According to r2SCAN+U, yttrium manganate (P2_1/c, monoclinic) has a Mn–O nearest-neighbor distance of 1.92 angstrom and an Y–O nearest-neighbor distance of 2.22 angstrom. At the r2SCAN level, Ca3PtGa3Ge2 (P-62m) shows a Pt–Ga nearest-neighbor distance of 2.70 angstrom, a Ga–Ge nearest-neighbor distance of 2.74 angstrom and a Ca–Pt nearest-neighbor distance of 2.94 angstrom. According to r2SCAN+rVV10, scandium chloride (ScCl4) (C2/m, monoclinic) has a shortest Cl–Cl distance of 1.99 angstrom and a Sc–Cl nearest-neighbor distance of 2.48 angstrom. According to r2SCAN+rVV10, FrCuHfSe3 (P21/m) has a Cu–Se nearest-neighbor distance of 2.43 angstrom, a Hf–Se nearest-neighbor distance of 2.59 angstrom and a Fr–Se nearest-neighbor distance of 3.60 angstrom.